First-principles data

lithium nickel manganese oxide Li3Ni2Mn3O8 [C2/m] | r2SCAN+rVV10 | net moment: 0.00 μB/formula unit
Hf5MnSb2 [I4/mcm] | r2SCAN | total magnetic moment: 1.43 μB per formula unit
YMnBe intermetallic [P6_3/mmc] | r2SCAN | magnetic moment: 3.86 μB per formula unit
Cs2Pt intermetallic [P-3m1] | HSE06+D3 | magnetic moment: 0.00 μB/formula unit
rubidium silver tin telluride Rb2Ag2SnTe4 [P2/c] | r2SCAN+rVV10 | magnetic moment: 0.00 μB per formula unit
manganese iron arsenide MnFeAs [P-62m] | r2SCAN | total spin moment: 0.00 μB/formula unit
lanthanum chromium ruthenium phosphide La2CrRu3P4 [P-4m2] | LDA (remark: another spin order may be lower) | net moment: 2.50 μB/formula unit
TaMoCo5Pt intermetallic [P1] | r2SCAN (remark: another spin order may be lower) | net moment: 3.92 μB/formula unit